HSEsol run on KSr3GeCl3 (I4132, no. 214) finished: net moment = 0.00 μB per formula unit
r2SCAN+rVV10 run on PbMo2O5(SeO3)2 (P-1, no. 2) finished: net moment = 0.00 μB per formula unit
DFT (r2SCAN) run on MnPd4PtP (P4/mmm) finished: net moment = 4.61 μB per formula unit
DFT (r2SCAN) run on LaSc2Ag2 (P4/mbm) finished: net moment = 0.00 μB per formula unit
r2SCAN+rVV10 run on TiS2 (R3m, no. 160) finished: net moment = 0.00 μB per formula unit
r2SCAN+U+rVV10 run on Mn(PF6)2 (P-1, no. 2) finished: net moment = 0.00 μB per formula unit
r2SCANh run on InTi8Si15O47F (P1, no. 1) finished: net moment = 0.00 μB per formula unit
DFT-PBEsol run on CaMnPb (P4/nmm, no. 129) (remark: not the ground state) finished: net moment = 3.87 μB per formula unit